DFT results

Task: estimate the HSE06 result for Ba4SbTe2Br (No. 139).
Answer: unit cell volume 690.4 Å³, number of atoms in the cell 16 and volume per atom 43.15 Å³

Task: estimate the r²SCAN result for Fe2ZrO4 (I-4).
Answer: unit cell volume (Z = 4) 297.9 Å³

Task: estimate the r²SCAN result for the Fe-Co-Sn compound Fe2CoSn (No. 63).
Answer: unit cell volume (16 atoms) 225.4 Å³

Q: What does r²SCAN give for WRuGe2 (tungsten ruthenium germanide) (No. 225)?
A: The unit cell volume (16 atoms) is 230.6 Å³ and the volume per atom is 14.41 Å³.

Task: estimate the MACE-MPA-0 (machine-learned potential) result for PdCoGe2 (palladium cobalt germanide) (No. 31).
Answer: unit cell volume (8 atoms) 118.3 Å³

Q: What does GGA-PBEsol give for RuBi2 (Pnnm)?
A: The unit cell volume is 141.0 Å³ and the number of atoms in the cell is 6.

Q: What does r2SCAN+rVV10 give for Sn2Sc2S5 (tin scandium sulfide) (No. 164)?
A: The unit cell volume is 204.3 Å³, the number of formula units Z is 1 and the volume per atom is 22.70 Å³.

Q: What does LDA give for Al2PSb (No. 115)?
A: The unit cell volume is 95.65 Å³ and the number of formula units Z is 1.

Q: What does LDA give for K2SBr3I3 (No. 160)?
A: The unit cell volume (hexagonal axes, Z = 3) is 864.5 Å³.

Task: estimate the PET-MAD-S 1.6 (machine-learned potential) result for the Zr-Cu-Al compound ZrCuAl4 (No. 67).
Answer: unit cell volume (24 atoms) 413.6 Å³

Q: What does GGA-PBE give for the Li-Pd-Ga compound LiPdGa2 (No. 225)?
A: The unit cell volume (16 atoms) is 236.6 Å³.

Q: What does r2SCAN+rVV10 give for Y3Se4 (yttrium selenide) (No. 12)?
A: The unit cell volume (Z = 2) is 376.3 Å³.

Q: What does r²SCAN give for Al3Mg5CaK3P8 (No. 1)?
A: The unit cell volume (20 atoms) is 454.2 Å³.

Q: What does r²SCAN give for Cd5S4Se (No. 87)?
A: The unit cell volume is 417.7 Å³, the number of formula units Z is 2 and the volume per atom is 20.88 Å³.

Q: What does LDA give for SnGeSi2O8 (P2/m)?
A: The unit cell volume (12 atoms) is 108.9 Å³.

Task: estimate the SevenNet-0 (machine-learned potential) result for ZrTi2VS8 (P2/m).
Answer: unit cell volume (Z = 1) 236.5 Å³

Task: estimate the GGA-PBEsol result for Li2TaNbO6 (lithium tantalum niobium oxide) (No. 148).
Answer: unit cell volume (hexagonal axes) 316.8 Å³, number of formula units Z 3 and volume per atom 10.56 Å³

Q: What does SevenNet-l3i5 (machine-learned potential) give for LaAlO3 (P3m1)?
A: The unit cell volume is 68.91 Å³ and the number of atoms in the cell is 5.

Q: What does rigid-ion Morse (force field) give for MnZnO2 (Cm) (remark: doubtful: it relaxed to a cell whose proportions differ from the given one's by over 8%)?
A: The unit cell volume is 101.6 Å³, the number of formula units Z is 2 and the volume per atom is 12.70 Å³.

Q: What does GGA-PBEsol give for Sr2Mn2SnO8 (strontium manganese tin oxide) (No. 12)?
A: The unit cell volume is 342.2 Å³, the number of atoms in the cell is 26 and the volume per atom is 13.16 Å³.

Task: estimate the PBE+D3(BJ) result for Mo4ReS10 (molybdenum rhenium sulfide) (No. 8).
Answer: unit cell volume (Z = 2) 511.3 Å³

Q: What does vdW-DF-C09 give for MnNi3S4 (manganese nickel sulfide) (No. 215)?
A: The unit cell volume is 130.1 Å³ and the number of formula units Z is 1.

Q: What does r²SCAN give for KZnCl3 (potassium zinc chloride) (No. 221)?
A: The unit cell volume (Z = 1) is 117.8 Å³.

Q: What does vdW-DF give for Al2Se2Te (No. 166)?
A: The unit cell volume (hexagonal axes) is 390.7 Å³ and the number of formula units Z is 3.